First-principles data

amorphous Zr2Al2O7, Nb on Zr's site, mean over sites, Fermi level at the valence band's top, against bcc Nb and ω-Zr by r²SCAN (remark: the same calculation in HSE06 failed its lab check; a learned potential made the glass) => formation energy for q = +1 0.16 eV, formation energy for q = 0 3.16 eV, formation energy for q = -1 6.84 eV
melt-quenched amorphous Ga40O60 (at.%), Mo dopant on a Ga site, average over sites, Fermi level at the valence band maximum, μ_Mo from bcc Mo and μ_Ga from alpha-Ga by r²SCAN (remark: the same calculation in HSE06 failed its lab check; a learned potential made the glass) => formation energy for q = +3 -3.96 eV, formation energy for q = +2 -2.77 eV, formation energy for q = +1 -0.87 eV, formation energy for q = 0 1.82 eV, formation energy for q = -1 5.54 eV